DFT results

* WS2 (P-6m2, no. 187): rev-vdW-DF2 unit cell volume (9 atoms) 166.8 Å³